First-principles data

Compound  Space group  Theory  Result
tetragonal potassium triborate  P-42<sub>1</sub>m, No. 113  r²SCAN+rVV10  magnetic moment per formula unit 0.00 μB
tetragonal Ni<sub>2</sub>SrSi<sub>2</sub>  I4/mmm, No. 139  DFT-r2SCAN  total magnetic moment 0.00 μB per formula unit
rhombohedral Ac<sub>4</sub>La<sub>3</sub>Po<sub>8</sub>  R-3m, No. 166  r²SCAN+rVV10  net moment per formula unit 0.00 μB
trigonal Bi<sub>2</sub>Mg<sub>2</sub>LiK  P-3m1, No. 164  DFT-r2SCAN  magnetic moment 0.00 μB per formula unit